DFT results

r²SCAN with HSE06 band edges run on NaNO (space group P2₁/c, no. 14), S at the O position (S_O), site 4e at 0.03 0.15 0.86, in equilibrium with the phases into which the crystal would decompose (remark: further charges may be stable) finished: defect formation energy at the valence band maximum (q = 0) = 6.58 eV
GGA-PBEsol run on AlInAg₆ (space group R3̄, no. 148) finished: N(E) within ~0.4 eV of EF = 0.266 states/eV per atom